{"compound": "Fe2NiIr", "space_group": "Pmmm, orthorhombic", "method": "r2SCAN meta-GGA", "spectral reflectance R(λ) at 450 nm [%]": 65, "spectral reflectance R(λ) at 550 nm [%]": 67, "spectral reflectance R(λ) at 633 nm [%]": 66, "spectral reflectance R(λ) at 650 nm [%]": 65}
{"compound": "Cd7S5Se2", "space_group": "R3m, rhombohedral", "method": "HSE06 hybrid DFT", "calculated direct band gap [eV]": 1.653}
{"compound": "Sc6Zn2ON", "space_group": "Fm-3m, cubic", "method": "r2SCAN meta-GGA", "formation energy from the elements [eV atom⁻¹]": -1.3}
{"compound": "Hg3ZnS2Te2", "space_group": "P3m1, trigonal", "system": "under biaxial strain of -2.4% in the (0001) plane", "method": "vdW-DF2", "cell volume per atom [A^3/atom]": 32}
{"compound": "beta-cadmium oxalate", "method": "r²SCAN with spin–orbit coupling", "spin splitting ΔEVB [meV]": 0.00, "linear spin-splitting coefficient for holes [eV Å]": 0.00, "conduction band spin-splitting energy [meV]": 0.00, "linear spin-splitting coefficient of the conduction band [eV Å]": 0.00}
{"compound": "ZnMnIn4Se8", "space_group": "P-4, tetragonal", "method": "r²SCAN+rVV10", "single-crystal elastic constant C16 [GPa]": 0.0}
{"compound": "yavapaiite-type BaSn(PO4)2", "system": "O_{i} defect", "method": "r²SCAN with HSE06 band edges", "(0/+1) charge transition level above the VBM [eV]": 2.16, "(0/+1) charge transition level below the CBM [eV]": 3.78, "(-1/0) charge transition level above the VBM [eV]": 3.15, "(-1/0) charge transition level below the CBM [eV]": 2.79, "(-2/-1) charge transition level above the VBM [eV]": 3.33, "(-2/-1) charge transition level below the CBM [eV]": 2.61}
{"compound": "NiAuAl", "space_group": "I4mm, tetragonal", "method": "r2SCAN meta-GGA", "formation energy from the elements [eV atom⁻¹]": -0.4}